Simulation summary

ZrVF6 (space group I4/mmm) | BLYP | magnetic moment per formula unit 0.00 μB
SrZn7Ge8As16 (space group P-4) | DFT-HSE06 | magnetic moment per formula unit 0.00 μB
Na2CoS2 (space group Ibam) | DFT-r2SCAN (remark: other calculations of this phase find no net moment) | magnetic moment per formula unit 3.0 μB
Li3PtH6 (space group R-3c) | DFT-r2SCAN | magnetic moment per formula unit 0.00 μB
CrMoF7 (space group P-1) | r2SCAN+U+rVV10 (remark: the magnetic order is undecided) | magnetic moment per formula unit 0.00 μB
Sr3IrO6 (space group Fm-3m) | DFT-HSE06 (remark: another spin order may be lower) | magnetic moment per formula unit 3.0 μB
NaLiOsCl6 (space group P-31c) | DFT-r2SCAN | magnetic moment per formula unit 0.00 μB
K2S2O7 (space group C2/m) | DFT-r2SCAN | magnetic moment per formula unit 0.00 μB
MgBe4Se5 (space group I-4) | r2SCAN+rVV10 | magnetic moment per formula unit 0.00 μB
rhombohedral BiFeO3 (space group R3c) | DFT-r2SCAN (remark: not the ground state) | magnetic moment per formula unit 4.99 μB
Pt3AgIn6 (space group P-3m1) | DFT-PBEsol | magnetic moment per formula unit 0.00 μB
Zn2NiO3 (space group P-3m1) | DFT-HSE06 (remark: the magnetic order is undecided) | magnetic moment per formula unit 0.00 μB
Co2RuSi2 (space group R3m) | DFT-r2SCAN (remark: another spin order may be lower) | magnetic moment per formula unit 1.58 μB
Y5Bi18IrO36 (space group P-3) | DFT-r2SCAN | magnetic moment per formula unit 0.00 μB
Ga2SiO3 (space group P-1) | DFT-r2SCAN | magnetic moment per formula unit 0.00 μB
FeCo8Ni (space group P3m1) | WC (remark: another spin order may be lower) | magnetic moment per formula unit 15.30 μB
Ba2SrHg2 (space group I4/mmm) | r2SCAN+rVV10 | magnetic moment per formula unit 0.00 μB
Lu2HgS2F4 (space group P-3m1) | r2SCAN+rVV10 | magnetic moment per formula unit 0.00 μB
Sc5MgSn3 (space group P63/mcm) | DFT-r2SCAN | magnetic moment per formula unit 2.74 μB
Pt4CuInBi3 (space group P-6m2) | DFT-r2SCAN | magnetic moment per formula unit 0.00 μB
Ba2CoAuN2 (space group Pmmm) | DFT-r2SCAN | magnetic moment per formula unit 0.00 μB
C2N4S2 (space group C2/m) | DFT-r2SCAN | magnetic moment per formula unit 0.00 μB
PbV4O9 (space group P4/n) | r2SCAN+U | magnetic moment per formula unit 0.00 μB
NaPdSi (space group P4/nmm) | DFT-r2SCAN | magnetic moment per formula unit 0.00 μB
MnFePt6 (space group P4/mmm) | DFT-PBE | magnetic moment per formula unit 8.70 μB
Na5FeGe2O8 (space group C2) | DFT-r2SCAN (remark: another spin order may be lower) | magnetic moment per formula unit 4.99 μB
Na2PtH4 (space group I4/mmm) | r2SCAN+rVV10 | magnetic moment per formula unit 0.00 μB
Sr2CoZnO2S2 (space group P3m1) | WC (remark: other calculations of this phase find no net moment) | magnetic moment per formula unit 3.00 μB
Ti4AuGaC2 (space group P-6m2) | DFT-r2SCAN | magnetic moment per formula unit 0.38 μB
RaBa2FeO5 (space group I4/mcm) | DFT-r2SCAN | magnetic moment per formula unit 0.00 μB
Y7Zn (space group P4/mmm) | DFT-r2SCAN | magnetic moment per formula unit 0.00 μB
Ca2GeSiN4 (space group I-42m) | DFT-r2SCAN | magnetic moment per formula unit 0.00 μB